Simulation summary

[GFN1-xTB (tight binding)] Al2Ga2PAs3 (space group Pm): cell volume (8 atoms) = 179.6 Å³
[r2SCAN] HgNa2GeS4 (space group Fmm2): volume of the conventional unit cell = 804.6 Å³, number of atoms in the cell = 32, volume per atom = 25.14 Å³